First-principles data

KGe3As3 (space group Pnma); HSEsol; magnetic moment: 0.00 μB per formula unit
Cs2CuNbTe4 (space group Pca21); DFT-r2SCAN; net magnetisation: 0.00 μB per formula unit
CrAuCs2Cl6 (space group Fm-3m); r²SCAN+U+rVV10; magnetic moment per formula unit: 0.00 μB
YbCuO2 (space group R-3m); r²SCAN+U (remark: the magnetic order is undecided); total magnetic moment: 1.0 μB per formula unit
VCoCuO6 (space group P21); DFT-r2SCAN; magnetic moment: 0.00 μB/formula unit
Mn2C (space group Pnnm); DFT-r2SCAN; total spin moment per formula unit: 5.35 μB
Pt4CsGe3 (space group P4/mmm); r²SCAN+rVV10; net moment per formula unit: 0.00 μB
CuCrS2 (copper chromium disulfide) (space group R3m); AM05 (remark: other calculations of this phase find no net moment); net moment per formula unit: 3.0 μB